Calculated properties

Compound  Symmetry  Case  Theory  Cubic forces at classical thermal displacements percent of harmonic  Four phonon percent of heat carrying phonons scattering  Tunnelling percent of conductivity
I-phase Cu2MoS4  -  T/K = 600  r2SCAN+rVV10  24  17  5
Sr2GaTaO6  C2/m, monoclinic  T/K = 600  DFT (r2SCAN)  19  24  31
BaSr3Bi2O  I4mm, tetragonal  T/K = 300  r2SCAN+rVV10  17  9  4
perovskite NaSbO3  -  T/K = 600  DFT (r2SCAN)  21  19  19